Simulation summary

KCuI3 in C2/m was studied in r2SCAN meta-GGA, where its conventional cell volume (Z = 4) equals 742.4 Å³.